Within r2SCAN, harmonic, NiRe3 (Pm-3m) (element: Ni) is found to have a r2SCAN first phonon gap ω_top/ω_bottom (no gap = 1) of 1.19, a zero-point energy (r2SCAN) of 28.8 meV per atom, a r²SCAN-calculated S_vib at 298 K of 135.6 J/(mol K), an average vibrational frequency of Ni (r2SCAN) of 212 cm^-1, a Ni-sublattice mean force constant at the r2SCAN level of 159 N/m and a 1D u_rms(Ni) at 0 K (r2SCAN) of 0.0376 Å.

Within r2SCAN, harmonic, Nb3Tc4Ga2 (I4/mmm) is found to have a r2SCAN first phonon gap ω_top/ω_bottom (no gap = 1) of 1, a zero-point energy (r2SCAN) of 35.0 meV per atom and a r²SCAN-calculated S_vib at 298 K of 262.8 J/(mol K).